Computed values

1. NiCN2 in P63/mmc: r²SCAN unit cell volume (8 atoms) 78.32 Å³, volume per atom 9.790 Å³
2. Zr3Ni4Ge4 in Immm: r²SCAN conventional cell volume (Z = 2) 329.3 Å³
3. C15 SrPd2: r²SCAN unit cell volume 485.0 Å³, number of formula units Z 8, volume per atom 20.21 Å³
4. hexagonal Sc3Zr in P-6m2: HISS+SOC unit cell volume 100.7 Å³, number of atoms in the cell 4
5. orthorhombic HfTa4Mo in Amm2: TM unit cell volume 215.6 Å³, number of atoms in the cell 12
6. tetragonal FeRhAl2 in P4/mmm: PBEsol unit cell volume 49.12 Å³, number of formula units Z 1, volume per atom 12.28 Å³
7. Cs16Hg7SnI8Br24 in Cm: HSEsol volume of the unit cell (Z = 2) 4804 Å³
8. Mg2TiSn3O10 in Cm: rigid-ion Morse (force field) unit-cell volume 404.5 Å³, number of formula units Z 2
9. B2 IrAl in Pm-3m: PBE conventional cell volume (2 atoms) 27.50 Å³, volume per atom 13.75 Å³
10. monoclinic TiMoSe4 in Cm: HSE06+D3(BJ) unit-cell volume 230.7 Å³, number of atoms in the cell 12
11. tetragonal AgZnGaTe3 in I-42d: r2SCAN+rVV10 cell volume V (48 atoms) 1413 Å³
12. rhombohedral Ag2RhCl6 in R-3: LDA conventional cell volume (hexagonal axes) 550.1 Å³, number of formula units Z 3, volume per atom 20.37 Å³
13. cubic Y2AgSn in Fm-3m: PET-OMAD-S (machine-learned potential) volume of the conventional unit cell 386.8 Å³, number of formula units Z 4, volume per atom 24.17 Å³
14. tetragonal CaPd2Ge2 in I4/mmm: SevenNet-0 (machine-learned potential) unit cell volume (Z = 2) 193.6 Å³
15. TlYI4 in P2/c: r²SCAN unit cell volume (Z = 2) 561.6 Å³, volume per atom 46.80 Å³
16. CdClF in P4/nmm: r²SCAN volume of the conventional unit cell 103.3 Å³, number of atoms in the cell 6
17. cubic TiMoMn4 in F-43m: r²SCAN volume of the unit cell 294.1 Å³, number of atoms in the cell 24
18. tetragonal Pd6CuSn in P4/mmm: r²SCAN cell volume (8 atoms) 120.8 Å³
19. monoclinic Pb7MnSn8Te16 in Cm: r²SCAN volume of the conventional unit cell 2135 Å³, number of atoms in the cell 64
20. Cd3HgSe3Te in Cm: PBEsol unit cell volume (16 atoms) 475.5 Å³
21. InAl2P3 in Cc: GFN1-xTB (tight binding) unit cell volume (24 atoms) 551.2 Å³
22. orthorhombic Ti2Ta2Pt4Al3Cu5 in Fmm2: PET-OMat-S (machine-learned potential) cell volume 941.9 Å³, number of formula units Z 4
23. rock-salt BN: GFN1-xTB (tight binding) conventional cell volume 43.71 Å³, number of atoms in the cell 8
24. tetragonal Ca4Ti2SiGeO12 in I4/mmm: PBEsol conventional cell volume 424.1 Å³, number of formula units Z 2
25. orthorhombic MgRhIn2 in Cmcm: r²SCAN volume of the unit cell (16 atoms) 320.5 Å³
26. monoclinic As2Se3 in C2/m: PBE+D3(BJ) conventional cell volume 458.1 Å³, number of formula units Z 4, volume per atom 22.91 Å³
27. cubic Ba3Co4Ge4 in I-43m: r²SCAN volume of the unit cell 467.9 Å³, number of formula units Z 2
28. C10H21ClN2O in P21: r2SCAN+rVV10 volume of the conventional unit cell 574.7 Å³, number of atoms in the cell 70
29. monoclinic CaGeI4 in C2/m: LDA unit-cell volume (12 atoms) 425.0 Å³
30. triclinic CdHgGe2P3As in P1: r²SCAN unit cell volume (8 atoms) 184.9 Å³
31. CsMgSbBr6 in P312: LDA volume of the unit cell (Z = 1) 327.3 Å³
32. fcc Ni: PBE cell volume 43.63 Å³, number of atoms in the cell 4